ordered Cs0.5Rb0.5S (Pmc2_1, orthorhombic)
functional: r2SCAN
volume of the conventional unit cell: 264.0 Å³
number of atoms in the cell: 8
volume per atom: 33.00 Å³

ordered In0.5Ga0.5Se0.5Te0.5 (Ima2, orthorhombic)
functional: PBEsol
volume of the conventional unit cell (16 atoms): 425.8 Å³

F6K3Np (P2_1/c, monoclinic)
functional: r2SCAN
volume of the conventional unit cell: 392.2 Å³
number of atoms in the cell: 20
volume per atom: 19.61 Å³

BaO8SrTi2Zr (C2, monoclinic)
functional: r2SCAN
volume of the conventional unit cell (52 atoms): 674.4 Å³

Cr4Mo3 (I4/mmm, tetragonal)
functional: PBEsol
volume of the conventional unit cell: 182.5 Å³
number of formula units Z: 2

ZrTaNi4 (F-43m)
functional: EAM (force field)
volume of the conventional unit cell (24 atoms): 312.4 Å³
volume per atom: 13.02 Å³

LiMnO4Pd2 (Cccm, orthorhombic)
functional: HSE06
volume of the conventional unit cell (32 atoms): 365.1 Å³

CoO5SiZn2 (C2/m, monoclinic)
functional: r²SCAN+U
volume of the conventional unit cell: 419.4 Å³
number of formula units Z: 4
volume per atom: 11.65 Å³

HfSe2 (Pca2_1, orthorhombic)
functional: PBEsol
volume of the conventional unit cell: 265.1 Å³
number of atoms in the cell: 12
volume per atom: 22.09 Å³

Co4InPd5 (P4/mmm, tetragonal)
functional: r2SCAN
volume of the conventional unit cell: 141.8 Å³
number of formula units Z: 1

Al2Ba2Te5 (R-3m, rhombohedral)
functional: r2SCAN
volume of the conventional unit cell (hexagonal axes, Z = 3): 1034 Å³

Sc2Co3Ir (R-3m)
functional: r2SCAN
volume of the conventional unit cell (hexagonal axes, 18 atoms): 250.0 Å³

BiO3Ru (R3c, rhombohedral)
functional: PBEsol
volume of the conventional unit cell (hexagonal axes, 30 atoms): 353.6 Å³
volume per atom: 11.79 Å³

Ca3GeTe4 (Pmn2_1, orthorhombic)
functional: r²SCAN+rVV10
volume of the conventional unit cell: 501.0 Å³
number of atoms in the cell: 16

PbSrNb2O6 (I-42m)
functional: PBE
volume of the conventional unit cell (Z = 2): 269.4 Å³

As2GaPSb2 (Imm2, orthorhombic)
functional: PET-OMat-S (machine-learned potential)
volume of the conventional unit cell: 342.2 Å³
number of formula units Z: 2
volume per atom: 28.52 Å³